DFT results

Calculations on TiSiO4 (I-4m2) with rigid-ion Morse (force field) yield a unit cell volume (Z = 2) of 122.1 Å³. Calculations on Fe5Sn (P-3m1, trigonal) with PET-OMat-S (machine-learned potential) yield a volume of the conventional unit cell of 78.14 Å³, a number of formula units Z of 1 and a volume per atom of 13.02 Å³. With PET-MAD-S 1.6 (machine-learned potential), we obtain for ThNF (R-3m) a unit-cell volume (hexagonal axes, 18 atoms) of 286.6 Å³. Calculations on BeCdGe2P4 (I-4) with r2SCAN yield a unit cell volume of 318.1 Å³, a number of formula units Z of 2 and a volume per atom of 19.88 Å³.